Calculated properties

With DFT (r2SCAN), we obtain for L21 Rh₂CuSn a superconducting temperature at other mu star (0.10) of 0.00 K and a superconducting temperature at other mu star (0.16) of 0.00 K.
Calculations on tetragonal LaNiZnSn₂ (P4/nmm) with PBEsol+SOC yield a superconducting temperature at other mu star (0.10) of 0.00 K and a superconducting temperature at other mu star (0.16) of 0.00 K.
With DFT (r2SCAN), we obtain for L21 Cu₂HfAl a superconducting temperature at other mu star (0.10) of 0.13 K and a superconducting temperature at other mu star (0.16) of 0.00 K.
Calculations on CaGa2 (P63/mmc) with DFT (r2SCAN) yield a superconducting temperature at other mu star (0.10) of 0.00 K and a superconducting temperature at other mu star (0.16) of 0.00 K.
With DFT (r2SCAN), we obtain for cubic MgAg₂In (Fm3̄m) a superconducting temperature at other mu star (0.10) of 0.00 K and a superconducting temperature at other mu star (0.16) of 0.00 K.